Calculated properties

At the DFT (LDA) level, In2GaNAs2 (P3m1, No. 156) shows a conventional cell volume of 128.0 Å³ and a number of formula units Z of 1.
At the DFT (LDA) level, InGa2Al2Sb5 (I-4m2) shows a unit cell volume of 590.9 Å³ and a number of atoms in the cell of 20.
At the DFT-PBE level, Be3VN3 (beryllium vanadium nitride) (P-6m2, No. 187) shows a unit-cell volume (7 atoms) of 51.17 Å³.
At the DFT-HSE06 level, GaBAsSb (Cc, No. 9) shows a unit-cell volume (Z = 4) of 321.3 Å³.
At the DFT-r2SCAN level, La2Cu2AlInGa4 (Pmm2, No. 25) shows a unit cell volume of 198.9 Å³, a number of formula units Z of 1 and a volume per atom of 19.89 Å³.
According to DFT-r2SCAN, the La-Yb-Th compound La2YbTh (P4/mmm, No. 123) has a volume of the conventional unit cell of 138.1 Å³, a number of atoms in the cell of 4 and a volume per atom of 34.52 Å³.
At the r²SCAN+U level, SrCaMnO4 (I4mm) shows a unit cell volume (14 atoms) of 170.4 Å³.
At the DFT-PBE level, MgCdZnHgTe4 (Aem2, No. 39) shows a volume of the unit cell (32 atoms) of 1092 Å³.